Calculations on Hf on the Zr site (HfZr) in HfZr$_{3}$O$_{8}$ (space group I$\bar{4}$2m) (Wyckoff 4d, x = 0, y = 0.5, z = 0.25) with HSE06 yield a transition level above valence band (+2/0) of 1.36 eV and a transition level below conduction band (+2/0) of 4.48 eV.
With HSE06, we obtain for a Sn substitutional on In (SnIn) in indium gallium zinc oxide (space group Cmcm) a transition level above valence band (+1/0) of 2.72 eV and a transition level below conduction band (+1/0) of 0.02 eV.
Calculations on a Br substitutional on S (BrS) in platinum disulfide (space group R$\bar{3}$m) with r2SCAN+rVV10 with HSE06 band edges yield a transition level above valence band (+1/0) of 1.33 eV, a transition level below conduction band (+1/0) of 0.74 eV, a transition level above valence band (0/-1) of 1.85 eV and a transition level below conduction band (0/-1) of 0.22 eV.
Calculations on a Cl substitutional on O (Cl$_{\mathrm{O}}$) in α-vanadium pentoxide (atomic position 4e: 0.25, 0.1, 0.49) with r2SCAN+rVV10 with HSE06 band edges (remark: further charges may be stable) yield a transition level above valence band (+1/0) of 2.76 eV and a transition level below conduction band (+1/0) of 0.50 eV.
With HSE06, we obtain for a H interstitial defect (H$_{\mathrm{i}}$) in iridium trifluoride (space group R$\bar{3}$c) a transition level above valence band (+1/-1) of 1.63 eV and a transition level below conduction band (+1/-1) of 1.59 eV.
With HSE06, we obtain for the Ge-Ga pair (GeZr–GaZr) in monoclinic zirconia (remark: the host may rearrange around Ga_Zr–Ge_Zr(+1); the host may rearrange around Ga_Zr–Ge_Zr(+2); a level of Ga_Zr–Ge_Zr may be missing) a transition level above valence band (+2/+1) of 0.37 eV and a transition level below conduction band (+2/+1) of 4.83 eV.
With r2SCAN with HSE06 band edges, we obtain for C on P's site in Zn2Si2As3P (space group C2) a transition level above valence band (0/-1) of 0.03 eV and a transition level below conduction band (0/-1) of 1.76 eV.
Calculations on a Li substitutional on Hg (LiHg) in Cu$_{2}$HgSiTe$_{3}$Se (space group Cm) with HSE06 yield a transition level above valence band (0/-1) of 0.02 eV and a transition level below conduction band (0/-1) of 0.68 eV.
With r2SCAN+rVV10 with HSE06 band edges, we obtain for Zn on Cu's site in CuC2N3 (space group Cmcm) a transition level above valence band (+1/0) of 2.44 eV, a transition level below conduction band (+1/0) of 0.96 eV, a transition level above valence band (0/-1) of 2.80 eV and a transition level below conduction band (0/-1) of 0.60 eV.
With HSE06, we obtain for a Zr substitutional on Sm (ZrSm) in Sm$_{2}$Ti$_{2}$O$_{5}$S$_{2}$ (space group I4/mmm) (remark: 4f levels left out) a transition level above valence band (+1/0) of 1.98 eV and a transition level below conduction band (+1/0) of 0.00 eV.
Calculations on F on O's site in BaCu2O2 (space group I41/amd) with HSE06 yield a transition level above valence band (+1/0) of 1.81 eV, a transition level below conduction band (+1/0) of 0.78 eV, a transition level above valence band (0/-1) of 1.95 eV and a transition level below conduction band (0/-1) of 0.63 eV.
Calculations on a F substitutional on Se (FSe) in CdZn$_{3}$Se$_{4}$ (space group P$\bar{4}$3m) with HSE06 yield a transition level above valence band (+1/-1) of 1.96 eV and a transition level below conduction band (+1/-1) of 0.14 eV.
With HSE06, we obtain for Si on Ga's site in Ga2O3 (space group Pbcn) a transition level above valence band (+1/0) of 4.28 eV and a transition level below conduction band (+1/0) of 0.01 eV. When Ga2O3 (β, C2/m) is measured, the defect level below the conduction band is 30 meV (for Si, donor, Ga site, temperature-dependent Hall effect) and the defect level below the conduction band is 30 meV (for Si, shallow donor, temperature-dependent Hall effect).
Calculations on a Dy substitutional on Ba (DyBa) in BaZn$_{3}$Sn$_{4}$O$_{12}$ (space group Im$\bar{3}$) with r2SCAN with HSE06 band edges (remark: 4f levels left out) yield a transition level above valence band (+1/0) of 2.95 eV and a transition level below conduction band (+1/0) of 0.01 eV.
With r2SCAN with HSE06 band edges, we obtain for As vacancy in chalcopyrite CdSiAs2 (space group I-42d) a transition level above valence band (+1/0) of 0.24 eV, a transition level below conduction band (+1/0) of 1.19 eV, a transition level above valence band (0/-1) of 0.48 eV and a transition level below conduction band (0/-1) of 0.94 eV.
Calculations on a F substitutional on Te (FTe) in InSiTe (space group R$\bar{3}$m) with r2SCAN+rVV10 with HSE06 band edges yield a transition level above valence band (+1/-1) of 0.59 eV and a transition level below conduction band (+1/-1) of 0.31 eV.
Calculations on the vacancy-Y pair (VO–YHf) in zircon-type hafnium silicate with PBE0 yield a transition level above valence band (+1/-1) of 4.04 eV, a transition level above valence band (-1/-2) of 7.33 eV and a transition level above valence band (-2/-3) of 7.49 eV.
Calculations on the H-O pair (H$_{\mathrm{i}}$–O$_{\mathrm{N}}$) in w-aluminum nitride with r2SCAN yield a transition level above valence band (+2/0) of 1.81 eV.
With HSE06, we obtain for interstitial Te in MgTe (space group F-43m) a transition level above valence band (+2/0) of 0.63 eV, a transition level below conduction band (+2/0) of 2.70 eV, a transition level above valence band (0/-2) of 3.10 eV and a transition level below conduction band (0/-2) of 0.23 eV.
Calculations on Ge vacancy in Zn2GeSiN4 (space group I-4) with r2SCAN with HSE06 band edges (remark: further charges may be stable) yield a transition level above valence band (-2/-4) of 3.69 eV.
With r2SCAN, we obtain for a zirconium–oxygen divacancy (VZr–VO) in HZO (space group Pc) (alloy with ordered site occupancy) a transition level above valence band (-2/-3) of 4.17 eV and a transition level above valence band (-3/-4) of 4.56 eV.
Calculations on Ga on Y's site in perovskite YGaO3 (space group Pnma) with r2SCAN with HSE06 band edges (remark: further charges may be stable) yield a transition level above valence band (+1/0) of 0.76 eV, a transition level below conduction band (+1/0) of 5.06 eV, a transition level above valence band (0/-2) of 4.75 eV and a transition level below conduction band (0/-2) of 1.07 eV.
With r2SCAN with HSE06 band edges, we obtain for N on Te's site in ZnBe3Te4 (space group P-43m) a transition level above valence band (0/-1) of 0.12 eV and a transition level below conduction band (0/-1) of 2.59 eV.
Calculations on an Y substitutional on Sr (YSr) in SrLaMgTaO$_{6}$ (space group Pc) with HSE06 (remark: further charges may be stable) yield a transition level above valence band (+1/0) of 5.16 eV and a transition level below conduction band (+1/0) of 0.64 eV.
Calculations on a H interstitial defect (H$_{\mathrm{i}}$) in aluminum selenide (space group Cc) with r2SCAN with HSE06 band edges yield a transition level above valence band (+1/-1) of 1.37 eV and a transition level below conduction band (+1/-1) of 1.52 eV.
Calculations on yttrium incorporated on the barium sublattice in orthorhombic BaNiO2 (space group Cmcm) with HSE06 yield a transition level above valence band (+1/0) of 1.87 eV and a transition level below conduction band (+1/0) of 0.81 eV.
Calculations on the N self-interstitial (N$_{\mathrm{i}}$) in Sr$_{5}$Ti$_{2}$N$_{6}$ (space group C2/c) with r2SCAN with HSE06 band edges yield a transition level above valence band (+1/0) of 0.67 eV, a transition level below conduction band (+1/0) of 1.92 eV, a transition level above valence band (0/-1) of 1.62 eV, a transition level below conduction band (0/-1) of 0.97 eV, a transition level above valence band (-1/-3) of 2.22 eV and a transition level below conduction band (-1/-3) of 0.37 eV.
Calculations on a F substitutional on O (FO) in hafnium oxide (space group Pca2$_{1}$) (crystallographic site 4a located at 0.13, 0.43, 0.36) with HSE06 (remark: further charges may be stable) yield a transition level above valence band (+1/-1) of 5.52 eV and a transition level below conduction band (+1/-1) of 0.56 eV.
Calculations on a Si substitutional on Sb (SiSb) in ScTiSbO$_{6}$ (space group P$\bar{3}$1c) with HSE06 yield a transition level above valence band (0/-1) of 1.04 eV and a transition level below conduction band (0/-1) of 3.39 eV.
Calculations on a N substitutional on S (NS) in Zn$_{3}$P$_{2}$S$_{8}$ (space group P$\bar{4}$n2) (8i Wyckoff site with reduced coordinates (0.02, 0.75, 0.86)) with r2SCAN with HSE06 band edges (remark: further charges may be stable) yield a transition level above valence band (0/-1) of 0.91 eV and a transition level below conduction band (0/-1) of 2.54 eV.
Calculations on a N substitutional on O (NO) in wollastonite (calcium metasilicate) (space group P$\bar{1}$) (2i Wyckoff site with reduced coordinates (0.27, 0.32, 0.28)) with r2SCAN with HSE06 band edges yield a transition level above valence band (+2/+1) of 0.69 eV, a transition level below conduction band (+2/+1) of 5.97 eV, a transition level above valence band (+1/0) of 1.20 eV, a transition level below conduction band (+1/0) of 5.46 eV, a transition level above valence band (0/-1) of 2.84 eV and a transition level below conduction band (0/-1) of 3.83 eV.
With DD-RSH-CAM, we obtain for a N substitutional on O (NO) in BaCl$_{2}$·H$_{2}$O (space group Pnma) a transition level above valence band (+1/0) of 3.42 eV, a transition level below conduction band (+1/0) of 5.21 eV, a transition level above valence band (0/-1) of 4.52 eV and a transition level below conduction band (0/-1) of 4.11 eV.